Simulation summary

Calculations on barium uranium oxide (Ba$_3$UO$_6$) (P2$_1$/c, monoclinic) with DFT-r2SCAN yield a unit cell volume (20 atoms) of 370.6 Å³. With DFT-PBE, we obtain for Ba2DyBiO6 (Fm-3m) a unit cell volume (40 atoms) of 655.2 Å³. Calculations on Sn$_2$Al$_2$Se$_3$S (Fmm2, orthorhombic) with OFR2 yield a unit cell volume of 798.7 Å³ and a number of formula units Z of 4. With SevenNet-l3i5 (machine-learned potential), we obtain for SnSc$_6$GeO$_4$ (C2/m, monoclinic) a unit cell volume of 364.4 Å³ and a number of formula units Z of 2. With DFT-r2SCAN, we obtain for scandium iron boride (ScFeB$_4$) (Pbam, orthorhombic) a unit cell volume (24 atoms) of 205.4 Å³. With DFT-PBE, we obtain for sodium lithium sulfide (NaLiS) (F$\bar{4}$3m, cubic) a unit cell volume of 239.4 Å³, a number of formula units Z of 4 and a volume per atom of 19.95 Å³. Calculations on intermetallic MnFeIrGa (F$\bar{4}$3m, cubic) with DFT-r2SCAN yield a unit cell volume (Z = 4) of 212.3 Å³. Calculations on NaKSi$_4$O$_9$ (P$\bar{1}$, triclinic) with DFT-r2SCAN yield a unit cell volume of 442.8 Å³ and a number of atoms in the cell of 30.